First-principles data

Calculations on ScZr₂Ru₄Ga (space group R-3m) with DFT (r2SCAN) yield a G of 77.4 GPa, a modulus of elasticity of 204 GPa, a transverse contraction ratio of 0.32, a mass per unit volume of 9.08 g cm⁻³, a K of 187 GPa and an A^U of 0.17.

With DFT (r2SCAN), we obtain for HfTiCSe (space group P63mc) a G of 120 GPa, a modulus of elasticity of 290 GPa, a transverse contraction ratio of 0.21, a mass per unit volume of 8.97 g cm⁻³, a K of 166 GPa and an A^U of 0.06.

With r2SCAN+U, we obtain for high-pressure orthorhombic tungsten dioxide a G of 135 GPa and a modulus of elasticity of 341 GPa.

With DFT (r2SCAN), we obtain for V₃Cr₃Ga₂ (space group R32) a G of 86.0 GPa, a modulus of elasticity of 205 GPa, a transverse contraction ratio of 0.19, a mass per unit volume of 6.68 g cm⁻³, a K of 112 GPa and an A^U of 0.12.

Calculations on C₁₈H₂₀Au₂N₈ (space group P-1) with r2SCAN+rVV10 yield a G of 6.9 GPa, a modulus of elasticity of 18.2 GPa, a transverse contraction ratio of 0.32, a mass per unit volume of 2.63 g cm⁻³, a K of 14.2 GPa and an A^U of 6.9.

Calculations on Ba4Y2Cu5FeO14 (space group Cmmm) with r2SCAN+U yield a G of 64.8 GPa, a modulus of elasticity of 166 GPa, a transverse contraction ratio of 0.28, a mass per unit volume of 6.35 g cm⁻³, a K of 117 GPa and an A^U of 0.55.

With DFT (r2SCAN), we obtain for Ag5(BF4)2F4 (space group P-1) a G of 10.8 GPa, a modulus of elasticity of 29.9 GPa, a transverse contraction ratio of 0.38, a mass per unit volume of 5.26 g cm⁻³, a K of 40.2 GPa and an A^U of 0.77.

Calculations on CaCo₃(CO₃)₄ (space group P1) with r2SCAN+U yield a G of 38.4 GPa, a modulus of elasticity of 104 GPa, a transverse contraction ratio of 0.36, a mass per unit volume of 3.68 g cm⁻³, a K of 113 GPa and an A^U of 2.1.

With DFT (r2SCAN), we obtain for Y₂RhIrSi₄ (space group Amm2) a G of 43.4 GPa, a modulus of elasticity of 118 GPa, a transverse contraction ratio of 0.36, a mass per unit volume of 6.83 g cm⁻³, a K of 135 GPa and an A^U of 0.34.

With DFT (r2SCAN), we obtain for Pd₆InO₈ (space group Fm-3m) a G of 37.4 GPa, a modulus of elasticity of 104 GPa, a transverse contraction ratio of 0.39, a mass per unit volume of 6.79 g cm⁻³, a K of 162 GPa and an A^U of 0.04.

Calculations on Ti₂VPtN (space group P4/mmm) with DFT (r2SCAN) yield a G of 121 GPa, a modulus of elasticity of 307 GPa, a transverse contraction ratio of 0.26, a mass per unit volume of 8.96 g cm⁻³, a K of 218 GPa and an A^U of 0.24.

With DFT (r2SCAN), we obtain for TaVFe₂Sb₂ (space group Pm) a G of 76.7 GPa, a modulus of elasticity of 193 GPa, a transverse contraction ratio of 0.26, a mass per unit volume of 9.70 g cm⁻³, a K of 132 GPa and an A^U of 0.45.

With r2SCAN+rVV10, we obtain for Cs₂PtSe₂ (space group Immm) a G of 14.2 GPa, a modulus of elasticity of 37.4 GPa, a transverse contraction ratio of 0.31, a mass per unit volume of 6.52 g cm⁻³, a K of 31.5 GPa and an A^U of 3.9.

With DFT (r2SCAN), we obtain for Y3Pt4Ga2 (space group C2/m) a G of 25.3 GPa, a modulus of elasticity of 71.0 GPa, a transverse contraction ratio of 0.40, a mass per unit volume of 11 g cm⁻³, a K of 113 GPa and an A^U of 1.6.

With r2SCAN+rVV10, we obtain for Hg₂SiSe₄ (space group Pc) a G of 18 GPa and a modulus of elasticity of 46 GPa.

Calculations on C₇H₇N₅O₂S (space group P-1) with r2SCAN+rVV10 yield a G of 6.9 GPa, a modulus of elasticity of 17.5 GPa, a transverse contraction ratio of 0.27, a mass per unit volume of 1.66 g cm⁻³, a K of 12.4 GPa and an A^U of 3.7.